Crystal & Symmetry & Functional & Cell volume [Å³] & Number of atoms in the cell \\
\hline
orthorhombic Ba3ThSe7 & Imm2 & DFT (PBEsol) & 673.2 & 22 \\